Task: estimate the HSE06 hybrid DFT result for a random alloy of ZrO1.75S0.25 in P21/c (remark: The cell didn't keep the structure that is given, since its atoms moved up to 1.0 Å from their sites, so its values are those of a distorted form).
Answer: calculated band gap Eg 3.57 eV

Q: What does r2SCAN meta-GGA give for Au substituting for Cu (7-fold site) in SrHfCu4Al2 in P-6m2 (1 in 16)?
A: The cell length a is 4.273 Å, the c lattice constant is 9.029 Å, the ⟨d⟩ from the doped site to its 7 NNs is 2.780 Å and the change in average atomic volume is 0.925 %.